DFT results

According to r²SCAN, orthorhombic Mg-Cu-Al compound MgCuAl4 [Cmcm] has an energy above hull of 49 meV/atom, a cohesive energy of 3.41 eV/atom, a states at Fermi level of 0.31 per eV per atom, an unenhanced Sommerfeld coefficient of 4.38 mJ/(mol K²) and a density of 3.24 g/cm³. At the r²SCAN+rVV10 level, tetragonal ordered ZnTe0.5Se0.5 [I-42d] shows a vibrational entropy (50 K) of 11.2 J/(mol K), a vibrational entropy (100 K) of 29.6 J/(mol K), a vibrational entropy (200 K) of 58.0 J/(mol K), a vibrational entropy (298 K) of 76.6 J/(mol K), a vibrational entropy (600 K) of 110.6 J/(mol K) and a vibrational entropy (1000 K) of 135.8 J/(mol K). According to r²SCAN, orthorhombic Mg-Hf compound Mg3Hf5 [Pmm2] has an energy above hull of 69 meV/atom, a cohesive energy of 4.55 eV/atom, a states at Fermi level of 0.65 per eV per atom, an unenhanced Sommerfeld coefficient of 12.24 mJ/(mol K²), a density of 9.02 g/cm³ and a formation energy with spin-orbit coupling of 0.064 eV/atom. According to r²SCAN, rhombohedral Yb-Pt compound Yb3Pt4 [R-3] has an energy above hull of 65 meV/atom, a cohesive energy of 5.22 eV/atom, a states at Fermi level of 1.94 per eV per atom, an unenhanced Sommerfeld coefficient of 31.99 mJ/(mol K²), a density of 15.48 g/cm³ and a formation energy with spin-orbit coupling of -1.091 eV/atom. According to PET-OMat, anharmonic (SCPH), at 300 K, on a structure that the potential relaxed and DFT didn't, orthorhombic Ni-Pd-In compound Ni6Pd8In [Fmmm] (temperature: 300) has a volume at 300 K by SCPH in a learned potential of 14.03 Å³ per atom and a vibrational entropy at 300 K by SCPH in a learned potential of 525 J/(mol K). According to r²SCAN, tetragonal Ba2Pd3AgGe4 (barium palladium silver germanide) [P-4m2] has an energy above hull of 68 meV/atom, a cohesive energy of 4.04 eV/atom, a states at Fermi level of 0.52 per eV per atom, an unenhanced Sommerfeld coefficient of 12.2 mJ/(mol K²) and a density of 7.66 g/cm³. According to r²SCAN, rhombohedral Ba-Rh-Pd-Ga compound BaRhPd2Ga4 [R-3m] has an energy above hull of 53 meV/atom, a cohesive energy of 4.02 eV/atom, a states at Fermi level of 0.44 per eV per atom, an unenhanced Sommerfeld coefficient of 8.32 mJ/(mol K²) and a density of 7.86 g/cm³. At the r²SCAN level, orthorhombic Ag-Zn-In compound Ag7Zn5In [Imm2] shows an energy above hull of 41 meV/atom, a cohesive energy of 2.31 eV/atom, a states at Fermi level of 0.26 per eV per atom, an unenhanced Sommerfeld coefficient of 7.9 mJ/(mol K²) and a density of 9.11 g/cm³.